crystal	space group	method	result
CdFe₂F₈	I422	PBE+U	total spin moment per formula unit 0.00 μB
LaEu₂UN₄	Fmm2	r2SCAN	net moment per formula unit 14.85 μB
Zn₃WN₄	Pmn2₁	LDA	magnetic moment per formula unit 0.00 μB
Rb₂BrCl	R-3m	PBE	magnetic moment 0.00 μB per formula unit